compound & symmetry & theory & remark & result \\
\hline
BaCa$_4$Sr$_4$ & #139 & HSE06 & - & conventional cell volume 937.4 Å³; number of formula units Z 2 \\
AsIn$_4$Sb$_3$ & #160 & MACE-MPA-0 (machine-learned potential) & - & unit cell volume (hexagonal axes) 827.7 Å³; number of formula units Z 3 \\
orthorhombic Ru$_2$Si$_3$ & - & r²SCAN & - & cell volume V (40 atoms) 548.8 Å³ \\
ordered In$_{0.5}$Ga$_{0.5}$Te & #186 & r²SCAN+D3(BJ)-ATM & - & unit-cell volume (8 atoms) 267.2 Å³; volume per atom 33.41 Å³ \\
CdLaPS & #166 & vdW-DF & - & unit cell volume (hexagonal axes) 637.6 Å³; number of formula units Z 6 \\
Ga$_2$Se$_3$ & #8 & PBEsol & - & unit cell volume (Z = 4) 538.3 Å³ \\
CuO$_{11}$P$_4$ & #2 & r²SCAN & - & cell volume (64 atoms) 788.5 Å³; volume per atom 12.32 Å³ \\
C$_{16}$H$_6$S$_6$ & #15 & rVV10 & - & unit cell volume (112 atoms) 1406 Å³ \\
ordered BaZr$_{0.5}$Ti$_{0.5}$O$_3$ & #225 & PET-MAD-S 1.6 (machine-learned potential) & - & unit-cell volume 549.0 Å³; number of atoms in the cell 40 \\
AgCu$_5$P$_2$ & #129 & r²SCAN+rVV10 & - & conventional cell volume 649.4 Å³; number of atoms in the cell 48 \\
Cd$_2$MgO$_6$W & #87 & r²SCAN & - & unit cell volume 229.5 Å³; number of formula units Z 2; volume per atom 11.48 Å³ \\
C15H11Br2N3Zn & C2/c & r²SCAN+rVV10 & - & unit-cell volume (128 atoms) 1411 Å³; volume per atom 11.02 Å³ \\
Be$_4$CuISeTe$_3$ & #1 & HSE06 & - & unit cell volume (Z = 1) 222.5 Å³ \\
ordered GaSn$_{0.5}$Ge$_{0.5}$S$_3$ & #43 & PBEsol & - & cell volume 3750 Å³; number of atoms in the cell 160; volume per atom 23.44 Å³ \\
Fe$_2$O$_5$Sr$_2$ & #69 & HSE06 & - & volume of the conventional unit cell 980.6 Å³; number of atoms in the cell 72 \\
Ag$_3$Sn & #59 & PBEsol & - & unit cell volume (8 atoms) 145.1 Å³ \\
Ag$_2$BaSi$_2$ & #129 & r²SCAN & - & unit-cell volume 219.5 Å³; number of atoms in the cell 10 \\
SrAl2ZrO6 & R32 & MACE-MPA-0+D3(BJ) (machine-learned potential) & - & unit-cell volume (hexagonal axes, Z = 3) 308.9 Å³ \\
H$_4$Si & #217 & r²SCAN+D4 & - & conventional cell volume 135.3 Å³; number of formula units Z 2 \\
CsAu & Pm-3m & PBEsol & - & unit-cell volume (2 atoms) 72.44 Å³ \\
CaGe$_3$V & #194 & PET-OMAD-S (machine-learned potential) & - & unit cell volume (Z = 2) 181.5 Å³ \\
InLiO$_2$ & #166 & PBE & - & unit cell volume (hexagonal axes, 12 atoms) 135.7 Å³ \\
Br$_6$CuRb$_2$Rh & #225 & r²SCAN+rVV10 & - & cell volume V 1076 Å³; number of formula units Z 4 \\
FeGe2Te2Se & P1 & PET-OMat-S (machine-learned potential) & not the ground state & conventional cell volume 301.3 Å³; number of atoms in the cell 12 \\